γ-gallium monoselenide [R3m, no. 160] by PET-OMAD-S+D3(BJ) (machine-learned potential) → volume of the unit cell (hexagonal axes, 12 atoms) 274.2 Å³
ScInS3 [Cm] by DFT-PBE → volume of the unit cell 447.9 Å³, number of atoms in the cell 20
Au7Ag2In2 [C2/m] by DFT-PBEsol → volume of the unit cell 411.0 Å³, number of atoms in the cell 22
CuAu-ordered GaAs0.5Sb0.5 [P-4m2, no. 115] by DFT (LDA) → volume of the unit cell (4 atoms) 99.87 Å³
perovskite NdCuO3 [Pnma] by DFT-r2SCAN → volume of the unit cell 225.6 Å³, number of formula units Z 4, volume per atom 11.28 Å³
Zr3AlP [Cmcm] by DFT-PBEsol → volume of the unit cell 400.0 Å³, number of atoms in the cell 20, volume per atom 20.00 Å³
Zn6SSe3Te2 [P3m1] by PET-OMat-S (machine-learned potential) → volume of the unit cell 299.8 Å³, number of atoms in the cell 12
tetragonal TiMoIr3Co3 [P-4m2, no. 115] by r2SCAN-L → volume of the unit cell (8 atoms) 104.8 Å³, volume per atom 13.11 Å³